Computed values

Formula; Space group; Case; Functional; Sommerfeld coefficient [mJ/(mol K²)]
TaNb3B4; Cm; -; PBEsol+DMFT; 5.184
ZnRhTe; F-43m; at the lattice parameters of MnRhTe; PBEsol+DMFT; 3.255
RhNiCu4; P4/mmm; -; PBEsol+DMFT; 15.792
Zr2CoNi; P21/m; at 12 GPa; PBEsol+DMFT; 8.672
Ni4SnSb; P4mm; -; PBEsol+DMFT; 12.792
Y2ZnNi3; R-3m; -; PBEsol+DMFT; 9.558
TaMoCo4Al2; P4/mmm; +1.5% biaxial strain in the (001) plane; PBEsol+DMFT; 55.720
D022 VNi3; I4/mmm; -; PBEsol+DMFT; 7.644